First-principles data

According to vdW-DF-C09, FeNi₂MgN (P4/mmm) has an average DOS within approximately ±0.4 eV of the Fermi level of 0.919 states/eV per atom, a spin polarisation of the electronic states near the Fermi level of -17.55 % and a maximum local spin moment of 1.877 μ_B. According to r2SCAN with HSE06 band edges, the point defect Cl_F in Ba(PF₆)F (P1̄) (site 2i at 0.28 0.59 0.59) (remark: further charges may be stable) has a zero-phonon line energy E_ZPL for capture of an electron by the defect with charge +1 of 6.83 eV, a relaxation energy for electron capture in charge state +1 of 2.28 eV, an average phonon energy ⟨ħω⟩ for electron trapping at a defect of charge +1 of 45 meV, a lower limit on the Huang–Rhys factor for electron capture by a center of charge +1 of 50.7, a classical energy barrier to non-radiative electron capture by the defect in charge state +1 of 2.27 eV and a vertical emission energy for radiative electron capture by the +1 state of 4.55 eV. According to r²SCAN, Zr₃Cu₄P₂ (P6̄2m) has a lightness in the CIE L*a*b* color space of 76, a colour parameter a* of 0.00, a CIELAB b* of 0.00 and a C*ab of 0.00. At the r²SCAN level, Fe₂CuZn (Cmm2) shows a resistivity × MFP, worst axis of 46.7 ×10⁻¹⁶ Ω m². According to r²SCAN, YB₅O₉ (P2₁/c) has a m*_DOS (electrons) of 4.4 m_0, an electron effective density of states (Nc) at 300 K of 2.4e+20 cm^-3, an energy separation to the next conduction band of 0.00 eV, an effective mass of holes of 7.1 m_0, a density of states effective mass of holes of 9.3 m_0 and an effective DOS Nv (T = 300 K) of 7.1e+20 cm^-3. According to r2SCAN+rVV10, Sr₆Bi₂NS (Fm3̄m) has a S 3p PDOS per atom integrated over occupied states of 5.4 and an occupied S 3p band centre relative to EF of -5.22 eV. According to r²SCAN, Sm₂Pd₂Pb (P4/mbm) has a total e–ph coupling constant of 0.41, a relative contribution of the three lowest phonon branches to λ of 19 %, a critical temperature for superconductivity with the 4f electrons treated as nonmagnetic of 0.19 K, a superconducting critical temperature Tc in anisotropic theory with 4f magnetism ignored of 0.22 K, a McMillan estimate of Tc with the 4f electrons treated as non-magnetic of 0.22 K and an Allen-Dynes superconducting critical temperature in the absence of 4f moments of 0.22 K. According to r²SCAN, Ti₃N (P6₂22) has a cell volume per atom of 13.8 Å3/atom. According to PBEsol, Li3As (P63/mmc) has an isotropic average of the lattice thermal conductivity tensor at 300 K of 3.066 W/(m·K), a lattice thermal conductivity perpendicular to the c axis at 300 K of 3.088 W/(m·K), a κph ∥ c at 300 K of 3.022 W/(m·K) and an orientation-averaged phonon thermal conductivity at 300 K for isotopically pure material of 3.079 W/(m·K). At the r2SCAN+rVV10 shifted to the HSE06 gap level, Mn₂TeS₆ (C2/m) shows a refractive index n (λ → ∞) of 4.12, an optical permittivity ε_opt of 17.0, an index of refraction at 589 nm of 3.79, an optical anisotropy Δn in the long-wavelength limit of 1.169, a birefringence at a wavelength of 589 nm of 0.687 and an absorption threshold for vertical transitions at α = 1 μm⁻¹ of 0.65 eV. According to HSE06, the (As_Ga–As_Ga) defect complex in GaAs has an Eb (As_Ga (q = +1) + As_Ga (q = +2) ⇌ (As_Ga–As_Ga) (q = +3), positive means attraction) of -0.39 eV and an Eb (As_Ga (q = +1) + As_Ga (q = +1) ⇌ (As_Ga–As_Ga) (q = +2), positive means attraction) of 0.06 eV. According to r2SCAN+rVV10 shifted to the HSE06 gap, C₁₄H₉Cu₂N₅S₂ (P1̄) has a 589 nm refractive index along an indicatrix axis inclined at 29° to b of 1.85, a refractive index n at 41° from [100] (λ = 589 nm) of 2.18 and a refractive index n at 49° from [100] (λ = 589 nm) of 2.73.